At the r2SCAN+rVV10 level, Ba₂YNpS₆ in P2₁/c, No. 14 shows a sizes of spin moments (with spin-orbit coupling, Np) of 2.12 μB.
At the r²SCAN level, Sc2Ti2Sn2O in I4/mmm shows a sizes of spin moments (with spin-orbit coupling, Ti) of 0.69 μB.
At the r²SCAN level, TiCoRhSn in F4̄3m, No. 216 shows a sizes of spin moments (with spin-orbit coupling, Co) of 1.65 μB, a sizes of spin moments (with spin-orbit coupling, Rh) of 0.32 μB and a net spin moment (with spin-orbit coupling) of 2.00 μB per formula unit.
According to r2SCAN+U, Tl2Cd3PuF12 in R-3m has a sizes of spin moments (with spin-orbit coupling, Pu) of 3.34 μB and a net spin moment (with spin-orbit coupling) of 3.84 μB per formula unit.
According to r²SCAN, CrIr5 in Cmmm has a sizes of spin moments (with spin-orbit coupling, Cr) of 2.30 μB, a sizes of spin moments (with spin-orbit coupling, Ir) of 0.21 μB and a net spin moment (with spin-orbit coupling) of 1.31 μB per formula unit.
At the r2SCAN+U level, PbCo(SeO₃)₂ in Pna2₁, No. 33 shows a sizes of spin moments (with spin-orbit coupling, Co) of 2.60 μB.
According to r2SCAN+U+rVV10, KAgMnI₄ in I4̄, No. 82 has a sizes of spin moments (with spin-orbit coupling, Mn) of 4.56 μB.
According to r²SCAN, Ti₃Te in Pm3̄m, No. 221 has a sizes of spin moments (with spin-orbit coupling, Ti) of 0.50 μB.
At the r²SCAN level, PbMnPuO₆ in P3̄1c, No. 163 shows a sizes of spin moments (with spin-orbit coupling, Mn) of 2.44 μB, a sizes of spin moments (with spin-orbit coupling, Pu) of 1.95 μB and a net spin moment (with spin-orbit coupling) of 4.88 μB per formula unit.
At the r²SCAN level, K2Np(BO3)2 in R-3m shows a sizes of spin moments (with spin-orbit coupling, Np) of 2.48 μB.
According to r²SCAN, BaCuIrO₆ in C2, No. 5 has a sizes of spin moments (with spin-orbit coupling, Ir) of 0.52 μB.
At the r2SCAN+rVV10 level, LiPuCl₅ in C2/c, No. 15 shows a sizes of spin moments (with spin-orbit coupling, Pu) of 3.66 μB and a net spin moment (with spin-orbit coupling) of 3.85 μB per formula unit.
According to r2SCAN+U+rVV10, Cs₂PbNiBr₆ in Fm3̄m, No. 225 has a sizes of spin moments (with spin-orbit coupling, Ni) of 1.60 μB.
According to r2SCAN+rVV10, PtCr₂Te₆ in P3̄1m, No. 162 has a sizes of spin moments (with spin-orbit coupling, Cr) of 3.08 μB.
According to r2SCAN+rVV10, TlCaPuBr₆ in P3̄1c, No. 163 has a sizes of spin moments (with spin-orbit coupling, Pu) of 4.64 μB and a net spin moment (with spin-orbit coupling) of 4.86 μB per formula unit.
According to r²SCAN, Ba₄InReO₈ in Cmmm, No. 65 has a sizes of spin moments (with spin-orbit coupling, Re) of 0.86 μB.